Computed values

compound  symmetry  functional  result
monoclinic CdGa7Al7PbAs16  C2  r²SCAN  unit-cell volume (Z = 2) 1510 Å³
FeAl2O4 spinel  -  r²SCAN  unit-cell volume 538.2 Å³; number of atoms in the cell 56
rhombohedral LiNO3  R-3c  CHGNet 0.3.0+D3(BJ) (machine-learned potential)  unit-cell volume (hexagonal axes) 290.4 Å³; number of formula units Z 6
cubic SrSnO3  Pm-3m  r²SCAN  unit-cell volume (Z = 1) 66.90 Å³; volume per atom 13.38 Å³
orthorhombic FeS2  -  PBE  unit-cell volume 81.38 Å³; number of atoms in the cell 6
cubic Li6PO5Br  F-43m  PBEsol  unit-cell volume 566.1 Å³; number of atoms in the cell 52
hexagonal Ba2In  P-62m  PBEsol  unit-cell volume (Z = 3) 386.6 Å³
TaWC2  P-6m2  SevenNet-l3i5 (machine-learned potential)  unit-cell volume 87.98 Å³; number of formula units Z 2; volume per atom 11.00 Å³
monoclinic ordered Sb2Se1.5S1.5  C2/m  PBEsol+D3  unit-cell volume 494.3 Å³; number of atoms in the cell 20
monoclinic Tl6AtBr5  C2/m  r²SCAN+rVV10  unit-cell volume 890.4 Å³; number of atoms in the cell 24
LuURh2  Fm-3m  r²SCAN  unit-cell volume 313.3 Å³; number of atoms in the cell 16; volume per atom 19.58 Å³
wurtzite InAs  P63mc  SevenNet-l3i5 (machine-learned potential)  unit-cell volume (Z = 2) 118.2 Å³; volume per atom 29.55 Å³
orthorhombic Sc3SiN  Cmcm  r²SCAN  unit-cell volume 328.8 Å³; number of atoms in the cell 20
rock-salt InSe  Fm-3m  PBEsol  unit-cell volume 195.9 Å³; number of atoms in the cell 8
cubic ZrGa12  Fm-3m  r²SCAN  unit-cell volume (Z = 4) 1145 Å³; volume per atom 22.02 Å³
triclinic ZnCdHg10Te12  P1  rev-vdW-DF2  unit-cell volume (Z = 1) 758.8 Å³
T1-phase NaNbO3  -  PBEsol  unit-cell volume (40 atoms) 472.3 Å³
cubic SrF2  Fm-3m  PBEsol  unit-cell volume (12 atoms) 191.9 Å³
orthorhombic La2YTi  Pmmm  PBEsol  unit-cell volume 113.0 Å³; number of formula units Z 1
CaEuF4  I41/amd  r²SCAN  unit-cell volume 356.6 Å³; number of atoms in the cell 24
trigonal TaTi2S5Se  P3m1  r²SCAN+D3(BJ)  unit-cell volume 177.0 Å³; number of atoms in the cell 9
trigonal Mn2SnF6  P-31m  r²SCAN+U  unit-cell volume 135.3 Å³; number of atoms in the cell 9
tetragonal CaMg2Ga  P4/nmm  r²SCAN  unit-cell volume (Z = 2) 197.9 Å³
monoclinic PdNi2AuIn6  Pm  SevenNet-0 (machine-learned potential)  unit-cell volume 200.1 Å³; number of formula units Z 1